Calculated properties

Within r²SCAN, GaCo$_6$Y$_{12}$ (Im$\bar{3}$, #204) is found to have a states at the Fermi level per eV per atom of its element (Y 4d) of 0.63, a states at the Fermi level per eV per atom of its element (Co 3d) of 0.63, a states at the Fermi level per eV per atom of its element (Ga 4s) of 0.006 and a states at the Fermi level per eV per atom of its element (Ga 4p) of 0.32. Within r²SCAN, Pd$_5$Ba$_2$Ge$_4$ (Fmmm, #69) is found to have a states at the Fermi level per eV per atom of its element (Ba 5d) of 0.52, a states at the Fermi level per eV per atom of its element (Pd 4d) of 0.27, a states at the Fermi level per eV per atom of its element (Ge 4s) of 0.059 and a states at the Fermi level per eV per atom of its element (Ge 4p) of 0.56.